First-principles data

DFT (PBEsol) run on Ge3Sn (No. 164) finished: unit-cell volume = 205.0 Å³, number of formula units Z = 2, volume per atom = 25.63 Å³
DFT (r2SCAN) run on Mo3CuAl2 (No. 10) finished: unit-cell volume = 87.88 Å³, number of atoms in the cell = 6
hybrid DFT (HSE06) run on TiCr2Mn (F-43m) finished: unit cell volume = 189.5 Å³, number of formula units Z = 4
DFT (r2SCAN) run on Ca2La4Sn2CN (No. 139) finished: unit cell volume = 531.7 Å³, number of atoms in the cell = 20, volume per atom = 26.59 Å³
r2SCAN+rVV10 run on Ac2CdN2Br2 (No. 12) finished: conventional cell volume = 351.1 Å³, number of atoms in the cell = 14, volume per atom = 25.08 Å³
r2SCAN+U+rVV10 run on KFeCl4 (C2) finished: cell volume (Z = 4) = 660.0 Å³
DFT (PBEsol) run on InGaAl2O6 (No. 6) finished: unit cell volume = 215.3 Å³, number of formula units Z = 2
DFT-LDA run on YHfPt4Zn2 (P-6m2) finished: volume of the conventional unit cell (8 atoms) = 136.2 Å³, volume per atom = 17.02 Å³
Tersoff (force field) run on ordered Si0.5Ge0.5 (No. 156) finished: volume of the conventional unit cell = 212.7 Å³, number of atoms in the cell = 10
DFT (r2SCAN) run on Ta3AgSi (No. 8) finished: conventional cell volume = 2698 Å³, number of atoms in the cell = 160, volume per atom = 16.86 Å³
r2SCAN+SOC run on Ti6ZnSn2 (No. 189) finished: volume of the unit cell (9 atoms) = 162.4 Å³
DFT (r2SCAN) run on NaO (No. 71) finished: cell volume V = 103.2 Å³, number of atoms in the cell = 8, volume per atom = 12.91 Å³
DFT (PBE) run on Ca2Hg3Sn (No. 166) finished: volume of the unit cell (hexagonal axes, 18 atoms) = 487.9 Å³, volume per atom = 27.11 Å³
DFT (PBEsol) run on vacancy-ordered double perovskite Rb2PtCl6 (Fm-3m) finished: unit cell volume (36 atoms) = 965.7 Å³, volume per atom = 26.83 Å³
rSCAN run on B2 CoAl (No. 221) finished: unit-cell volume (2 atoms) = 22.39 Å³
PBE+D3 run on rock-salt RbBr (Fm-3m) finished: cell volume V (Z = 4) = 344.3 Å³
DFT (r2SCAN) run on CoNiV2Sb4 (No. 162) finished: cell volume V = 436.4 Å³, number of atoms in the cell = 24
PBEsol+D3(BJ)-ATM run on γ-TiCu finished: volume of the unit cell = 53.32 Å³, number of formula units Z = 2
DFT (PBEsol) run on VIr5 (No. 65) finished: volume of the unit cell = 165.5 Å³, number of atoms in the cell = 12
PET-OMat-S (machine-learned potential) run on MgFeO2 (No. 166) finished: cell volume (hexagonal axes, Z = 3) = 121.4 Å³
PBEsol+SOC run on zinc-blende LiCl finished: unit cell volume = 161.1 Å³, number of formula units Z = 4, volume per atom = 20.14 Å³
DFT (r2SCAN) run on stannite Cu2CdGeSe4 (I-42m) finished: conventional cell volume (16 atoms) = 369.3 Å³
DFT (r2SCAN) run on NaZnBi6 (No. 160) finished: unit cell volume (hexagonal axes, Z = 6) = 1595 Å³
DFT (r2SCAN) run on InTaF6 (R-3) finished: unit cell volume (hexagonal axes, 24 atoms) = 616.6 Å³
DFT (r2SCAN) run on La2UO6 (No. 164) finished: unit cell volume (Z = 1) = 129.9 Å³
DFT (r2SCAN) run on Y4Ga2O9 (No. 14) finished: unit-cell volume = 834.0 Å³, number of formula units Z = 4, volume per atom = 13.90 Å³
DFT (PBE) run on dolomite CaMg(CO3)2 (No. 148) finished: volume of the unit cell (hexagonal axes) = 331.2 Å³, number of formula units Z = 3
hybrid DFT (HSE06) run on Pb2Zn2Se3Te (No. 5) finished: unit-cell volume (16 atoms) = 506.5 Å³
DFT (PBEsol) run on AlScIn2N4 (Cmmm) finished: unit cell volume (16 atoms) = 179.9 Å³
DFT (PBEsol) run on Ga2Al2SnO8 (C2/m) finished: unit cell volume = 291.5 Å³, number of formula units Z = 2
DFT (PBEsol) run on ZrZnIn2 (No. 123) finished: unit cell volume = 77.95 Å³, number of atoms in the cell = 4
DFT (PBE) run on HoCo2S4 (P4/nbm) finished: unit cell volume = 261.7 Å³, number of formula units Z = 2